- ordered Mg0.75Hg0.25O (#65), La on the Hg site (LaHg): r2SCAN with HSE06 band edges (remark: further charges may be stable) (0/+) defect level below the bottom of the conduction band 0.01 eV
- calcium gallium nitride Ca6GaN5 (#193), Fe on the Ga site (FeGa): r2SCAN with HSE06 band edges (remark: further charges may be stable) (+/2+) defect level below the bottom of the conduction band 1.53 eV
- ordered Ga0.25Al0.75N (#31), native N interstitial (N_i): r2SCAN with HSE06 band edges (remark: further charges may be stable) (+/2+) defect level below the bottom of the conduction band 4.49 eV, (0/+) defect level above the top of the valence band 2.25 eV, (0/+) defect level below the bottom of the conduction band 2.72 eV, (−/0) defect level above the top of the valence band 2.58 eV, (−/0) defect level below the bottom of the conduction band 2.39 eV